Calculated properties

When a Re$_{3}$Fe/a-Al$_{2}$O$_{3}$ gate stack is calculated with r2SCAN (remark: a learned potential made the glass; this method failed a lab check: effective work function on HfO₂), the effective work function (EWF) is 4.261 eV.

When a crystalline Ta$_{3}$Mo/a-HfO$_{2}$ gate stack, with 4.5 interfacial O atoms per nm² is calculated with r2SCAN (remark: a learned potential made the glass; this method failed its lab check), the effective work function (EWF) is 3.961 eV.

We ran r2SCAN on a crystalline MoTi/a-ZrO$_{2}$ gate stack (remark: a learned potential made the glass; this method failed its lab check) and found that its effective work function (EWF) is 3.657 eV.